DFT results

Mn2Ni9Sn (space group No. 123) by r2SCAN → ρλ product along the least favorable axis 14.0 ×10⁻¹⁶ Ω m², spin polarisation of the current 64 %
V2Co9Ni (space group P4/mmm) by r2SCAN → ρλ product along the least favorable axis 11.5 ×10⁻¹⁶ Ω m², spin polarisation of the current -37 %